DFT results

PtSrCl6 (R-3m, rhombohedral) was studied in HSE06+D3 (remark: doubtful: it relaxed to a cell whose proportions differ from the given one's by over 8%), where its cell volume V (hexagonal axes) equals 673.5 Å³, its number of atoms in the cell equals 24 and its volume per atom equals 28.06 Å³.
Within PET-OMAD-S (machine-learned potential), K4BrF3 (Pm-3m, cubic) is found to have a cell volume V of 196.0 Å³ and a number of atoms in the cell of 8.
Within r²SCAN+rVV10, C30H36B2O4 (P-1, triclinic) is found to have a cell volume V (72 atoms) of 607.7 Å³.
K2RbFrOBr2 (I4mm, tetragonal) was studied in r²SCAN+D3(BJ)-ATM, where its cell volume V equals 483.4 Å³ and its number of atoms in the cell equals 14.
Within HISS, Al5N2Sb3 (Imm2, orthorhombic) is found to have a cell volume V (20 atoms) of 386.6 Å³ and a volume per atom of 19.33 Å³.
InVCGe (R3m) was studied in rev-vdW-DF2, where its cell volume V (hexagonal axes, Z = 3) equals 188.3 Å³.
Within r2SCAN, OsLaSi (P2_13, cubic) is found to have a cell volume V (12 atoms) of 266.3 Å³.
Zr2NbIr2 (Immm) was studied in PBEsol, where its cell volume V equals 187.5 Å³, its number of atoms in the cell equals 10 and its volume per atom equals 18.75 Å³.
Within r2SCAN, ZnHf (R-3m, rhombohedral) is found to have a cell volume V (hexagonal axes) of 1057 Å³ and a number of formula units Z of 30.
Within HISS, Cu2HgSnS3Te (Cm) is found to have a cell volume V of 372.9 Å³, a number of atoms in the cell of 16 and a volume per atom of 23.31 Å³.
Within r2SCAN, Al2GaLiAs2Se2 (P-4m2, tetragonal) is found to have a cell volume V of 183.5 Å³ and a number of formula units Z of 1.
Within PBEsol, Ga2GeS (I-42d, tetragonal) is found to have a cell volume V of 350.6 Å³ and a number of atoms in the cell of 16.
V6YS8 (P1, triclinic) was studied in r2SCAN, where its cell volume V equals 272.7 Å³, its number of formula units Z equals 1 and its volume per atom equals 18.18 Å³.
CaAgSi3 (I4mm) was studied in rev-vdW-DF2, where its cell volume V equals 188.1 Å³ and its number of atoms in the cell equals 10.
Within r²SCAN+rVV10, MgAl2Te4 (I-4) is found to have a cell volume V of 451.1 Å³, a number of atoms in the cell of 14 and a volume per atom of 32.22 Å³.
PdNiNaO4 (Imma, orthorhombic) was studied in r²SCAN+U, where its cell volume V equals 317.8 Å³, its number of formula units Z equals 4 and its volume per atom equals 11.35 Å³.